DFT results

Q: What does DFT-r2SCAN give for orthorhombic TaCrGa [Imma]?
A: The magnetic moment is 0.0 μB per atom.

Q: What does r2SCAN shifted to the HSE06 gap give for monoclinic Ca3MgNb2O9 [P21/c]?
A: The refractive index in the long-wavelength limit is 2.05, the electronic part of the relative permittivity (εel) is 4.20, the n(589 nm) is 2.10, the double refraction at long wavelengths is 0.030, the birefringence (λ = 589 nm) is 0.032 and the Abbe's number is 29.

Task: estimate the DFT-r2SCAN result for tetragonal ReFe16Al34 [I4/m].
Answer: atomic volume 13 Å³/atom

Task: estimate the DFT-r2SCAN result for tetragonal BaAgZnAs2 [I-4m2] (on the lattice of BaCuZnAs2).
Answer: ρ(300 K) 51 μΩ·cm

Q: What does DFT-HSE06 give for trigonal Y3AsSe2 [P-3m1]?
A: The calculated band gap is 0.0 eV.

Q: What does DFT-r2SCAN give for tetragonal MnRh4In3 [P4/mmm]?
A: The imaginary part of the dielectric constant due to interband transitions at 3 eV is 13 and the imaginary part of the dielectric constant due to interband transitions at 5 eV is 8.0.

Q: What does DFT (LDA) give for rhombohedral ordered Cd0.2Zn0.8Te [R3m]?
A: The atomic volume is 29 Å³/atom.

Q: What does the study of a defect (r2SCAN, against HSE06's band edges) give for C_N in monoclinic Ga7BN8 [Cm]?
A: The E_f(defect) at EF = (EV + EC)/2 for the most favorable chemical potentials is 1.54 eV.

Q: What does DFT-r2SCAN give for monoclinic La2C2Te [C2/c]?
A: The bulk modulus B is 67 GPa.

Q: What does DFT-r2SCAN give for trigonal VMo2NiP4 [P-3m1]?
A: The elastic stiffness constant C11 is 276 GPa, the elastic stiffness constant C12 is 80.8 GPa, the elastic stiffness constant C13 is 134 GPa, the elastic stiffness constant C33 is 385 GPa, the elastic stiffness constant C44 is 173 GPa and the elastic stiffness constant C14 is 3.0 GPa.

Task: estimate the DFT-HSE06 result for PbCdNiO4 [Imma].
Answer: calculated direct gap Eg^dir 1.23 eV and calculated electronic band gap Eg with SOC included 1.24 eV

Q: What does DFT-PBEsol give for monoclinic CuInSn [P21/m]?
A: The lowest ω_opt(Γ) (< 0 if imaginary) is 45.75 1/cm, the EPC constant λ is 0.473 and the electronic mean free path at room temperature is 10.76 nm.

Task: estimate the DFT-r2SCAN result for hexagonal Sc2PBi [P63/mmc] (+1% biaxial strain in the (11-20) plane).
Answer: lattice strain Δd/d0 of the (11-20) planes -1.077 %

Task: estimate the DFT-r2SCAN result for La2MoCrC3 [Cm].
Answer: elastic stiffness constant C46 -5.9 GPa

Q: What does r2SCAN+rVV10 give for neutral V_Sb in monoclinic Sb3Te2Se2 [C2/m]?
A: The total magnetic moment change ΔM upon vacancy formation is 0.00 Bohr magnetons.

Q: What does r2SCAN+rVV10 give for cubic Fr2KSbBr6 [Fm-3m]?
A: The electron effective mass for density of states calculations is 1.4 mₑ, the effective DOS Nc (T = 300 K) is 4.2e+19 cm^-3, the spacing of the two lowest CBs is 0.51 eV, the hole effective mass mh* is 2.8 mₑ, the effective hole mass for density of states calculations is 8.8 mₑ and the effective DOS Nv (T = 300 K) is 6.5e+20 cm^-3.

Task: estimate the r2SCAN+U result for MnSnF4 [C2/c].
Answer: unsigned on-site spin magnetic moment (Mn, w/ SOC) 4.20 Bohr magnetons

Q: What does DFT-HSE06 give for Cs2SnCl4I2 [I4/mmm]?
A: The calculated band gap is 2.6 eV.

Task: estimate the DD-RSH-CAM result for Zn vacancy in ZnTi(BO3)2 [P21/c].
Answer: (2+/1+) double donor level above the valence band 1.55 eV, (2+/1+) double donor level below the conduction band 4.41 eV, (1-/2-) double acceptor level above the valence band 2.02 eV and (1-/2-) double acceptor level below the conduction band 3.94 eV

Task: estimate the HSE06 + SOC result for the Cd0.75Mg0.25Te–CdS0.125Te0.875 heterointerface on a (001) CdTe substrate.
Answer: band offset CBM(CdS0.125Te0.875) − CBM(Cd0.75Mg0.25Te) -0.415 eV, band offset VBM(Cd0.75Mg0.25Te) − VBM(CdS0.125Te0.875) -0.129 eV, calculated band gap Eg of Cd0.75Mg0.25Te 1.643 eV and calculated band gap Eg of CdS0.125Te0.875 1.099 eV

Q: What does r2SCAN+rVV10 give for CuC10N2H6I4Br2 [P-1]?
A: The electron effective mass m* is 11.00 mₑ.

Q: What does MN12-SX give for monoclinic Al2SeSCl2 [Pm] (-1.2% uniaxial strain along [010])?
A: The calculated minimum direct band gap is 4.902 eV and the median optical transition energy is 8.844 eV.

Task: estimate the DFT-r2SCAN result for a small hole polaron in rhombohedral BZO [R-3c].
Answer: energy gain upon self-trapping 0.37 eV, Et − Ev 1.35 eV, energy cost of the lattice distortion 0.98 eV and hopping energy barrier E_hop 0.07 eV

Q: What does r2SCAN+rVV10 give for triclinic C7H4FeN3O2S2 [P-1]?
A: The electric field gradient Vzz at Fe is -5.73 ×10²¹ V/m² and the ηQ(Fe) is 0.78.